Computed values

When CrTa3Se6 [P6322, No. 182] is calculated with DFT (r2SCAN), the field gradient Vzz (Cr) is -1.55 ×10²¹ V/m², the field gradient's asymmetry (Cr) is 0.00, the quadrupole coupling size (Cr) is 5.61 MHz, the highest NQR line (Cr) is 2.81 MHz, the field gradient Vzz (Se) is 7.37 ×10²¹ V/m² and the field gradient's asymmetry (Se) is 0.17.
We ran r2SCAN+rVV10 on CsRbPdS2 [Imm2, No. 44] and found that its field gradient Vzz (Cs) is 8.82 ×10²¹ V/m², its field gradient's asymmetry (Cs) is 0.54, its quadrupole coupling size (Cs) is 0.731 MHz, its highest NQR line (Cs) is 0.152 MHz, its field gradient Vzz (Rb) is 4.76 ×10²¹ V/m² and its field gradient's asymmetry (Rb) is 0.65.
We ran DFT (r2SCAN) on Li2AgBi3Se6 [C2/m] and found that its field gradient Vzz (Li) is 0.013 ×10²¹ V/m², its field gradient's asymmetry (Li) is 0.31, its quadrupole coupling size (Li) is 0.012 MHz, its highest NQR line (Li) is 0.006 MHz, its field gradient Vzz (Ag) is 2.21 ×10²¹ V/m² and its field gradient's asymmetry (Ag) is 0.23.
When CaPdAl3 [Pnma, No. 62] is calculated with DFT (r2SCAN), the field gradient Vzz (Ca) is 2.11 ×10²¹ V/m², the field gradient's asymmetry (Ca) is 0.42, the quadrupole coupling size (Ca) is 2.08 MHz, the highest NQR line (Ca) is 0.439 MHz, the field gradient Vzz (Pd) is -2.34 ×10²¹ V/m² and the field gradient's asymmetry (Pd) is 0.64.